Ra2N2I [C2/c] was studied in r2SCAN+rVV10, where its EFG tensor eigenvalue V_zz for I equals 8.97 ×10²¹ V/m², its η_Q(I) equals 0.44, its magnitude of the I quadrupole coupling constant equals 149 MHz and its max. NQR freq. (I) equals 43.2 MHz.
Li4ZnN2 [Immm] was studied in DFT-r2SCAN, where its crystal density equals 2.21 g cm⁻³, its energy relative to competing phases equals 43 meV atom⁻¹ and its E_coh equals 2.92 eV per atom.